First-principles data

Formula; Symmetry; Method; Result
Li2Cr4O7; C2/c; PBE+U; total spin moment 0.00 μB per formula unit
Li3Pd2Ga3; R3m, #160; DFT-r2SCAN; magnetic moment per formula unit 0.00 μB